First-principles data

HgZn3SeTe2S (Pm)
functional: GGA-PBEsol
unit cell volume: 203.8 Å³
number of atoms in the cell: 8
volume per atom: 25.47 Å³

RbTaO2(OH)2 (P31m)
functional: r²SCAN
unit cell volume (24 atoms): 293.3 Å³

In6NiCoPd4 (I4/mmm)
functional: HSEsol
unit cell volume: 393.0 Å³
number of atoms in the cell: 24

LaPt2ZnAg (F222)
functional: r2SCAN+D3(BJ)
unit cell volume: 395.2 Å³
number of formula units Z: 4

pyrophanite (MnTiO3) (R-3)
functional: MACE-MPA-0 (machine-learned potential)
unit cell volume (hexagonal axes): 342.7 Å³
number of atoms in the cell: 30
volume per atom: 11.42 Å³

Ag2BrCl3 (Pm)
functional: r2SCAN+D3(BJ)
unit cell volume (6 atoms): 147.8 Å³

LiHB2O4 (P1)
functional: r²SCAN
unit cell volume (8 atoms): 72.24 Å³

AlGa5Ag2 (I4/mmm)
functional: GGA-PBEsol
unit cell volume: 273.4 Å³
number of atoms in the cell: 16

InAgI2 (I4/mcm)
functional: GGA-PBEsol
unit cell volume: 500.5 Å³
number of formula units Z: 4

AgAuCl4 (I-4)
functional: optB86b-vdW
unit cell volume (12 atoms): 323.3 Å³
volume per atom: 26.94 Å³

HC2N3 (Cmc2_1)
functional: r²SCAN
unit cell volume (Z = 4): 138.2 Å³
volume per atom: 5.756 Å³

NbTaNa2As4 (C2/m)
functional: GGA-PBE
unit cell volume: 335.3 Å³
number of atoms in the cell: 16
volume per atom: 20.96 Å³

ZrCaK2S4 (P2/m)
functional: sX-LDA
unit cell volume: 189.5 Å³
number of atoms in the cell: 8

In2AlAsSb2 (P3m1)
functional: GGA-PBEsol
unit cell volume: 183.4 Å³
number of atoms in the cell: 6

CuLiNaPS4 (I-4)
functional: r²SCAN
unit cell volume (16 atoms): 313.4 Å³
volume per atom: 19.59 Å³

Ag5Cs13F19 (P-1)
functional: r²SCAN
unit cell volume: 889.9 Å³
number of formula units Z: 1

CuSrP (P6_3/mmc)
functional: PET-OMat-S (machine-learned potential)
unit cell volume: 125.7 Å³
number of formula units Z: 2

Na2YBiSe4 (P2/m)
functional: SOGGA11
unit cell volume: 216.8 Å³
number of formula units Z: 1
volume per atom: 27.10 Å³

CdNiMn2 (P4/mmm)
functional: PET-OMat-S (machine-learned potential)
unit cell volume: 59.44 Å³
number of atoms in the cell: 4
volume per atom: 14.86 Å³

Zn4Cu4Pt (I4/mmm)
functional: r²SCAN
unit cell volume (Z = 2): 230.6 Å³

Gd4N2S3 (Pnnm)
functional: GGA-PBE
unit cell volume (18 atoms): 379.8 Å³

Sc2Sr3O5Cl2 (I4/mmm)
functional: r2SCAN+rVV10
unit cell volume: 393.6 Å³
number of formula units Z: 2

GaOsCr4C2 (P-6m2)
functional: GGA-PBEsol
unit cell volume (8 atoms): 84.72 Å³

CaCo2Si2 (I4/mmm)
functional: GGA-PBEsol
unit cell volume (Z = 2): 145.1 Å³
volume per atom: 14.51 Å³

Mo5Hf (P4/mmm)
functional: PET-OMat-S (machine-learned potential)
unit cell volume (6 atoms): 99.25 Å³

Sc (Im-3m)
functional: MS2
unit cell volume: 50.41 Å³
number of atoms in the cell: 2

Mn2Y2Si2C (C2/m)
functional: r²SCAN
unit cell volume (14 atoms): 230.4 Å³

Ti2S3 (R-3)
functional: PET-OMAD-S (machine-learned potential)
unit cell volume (hexagonal axes): 507.9 Å³
number of formula units Z: 6
volume per atom: 16.93 Å³

Sn3NaK3Se8 (P4/nbm)
functional: GGA-PBE
unit cell volume: 975.6 Å³
number of atoms in the cell: 30

Ru3As (Pm-3n)
functional: r²SCAN
unit cell volume: 113.3 Å³
number of formula units Z: 2

cadmium monoxide (CdO) (R3m)
functional: revTPSS
unit cell volume (hexagonal axes, Z = 9): 300.7 Å³

ScSbO3 (R3m)
functional: MACE-MPA-0 (machine-learned potential)
unit cell volume (hexagonal axes, 15 atoms): 231.1 Å³